G0W0+BSE run on C2H2N2O in Pnma, at 2 GPa finished: binding energy Eb of the lowest-energy direct exciton = 2.953 eV, lowest optically allowed excitonic transition energy = 6.139 eV, refractive index at 589 nm including excitonic effects = 1.642